DFT results

Ti8RhCu3 (P4/mmm); PBEsol+DMFT at 600 K with a fixed double counting; spectral weight on magnetic ions normalised to the total at the poorer edge of the DMFT energy gap, assigned 0 if there is no gap or a broad band sets it: 0.00 %